First-principles data

AgAs₂Ga₃Se₂ in P4̄m2 | HSE06, with r²SCAN's spin-orbit correction | calculated cell absorber E_g: 0.88 eV
Mg₂Te₃Zn in Cmc2₁, light: 450, lifetime: 1, gap: HSE06, bands: semilocal | HSE06, with r²SCAN's spin-orbit correction | calculated cell absorber E_g: 2.70 eV